Calculations on VNi3Se4 [P-42m] with HSE06 (remark: doubtful: it includes the strain energy of another functional's geometry) yield a relative energy vs. P-43m ordering of 112.3 meV atom⁻¹.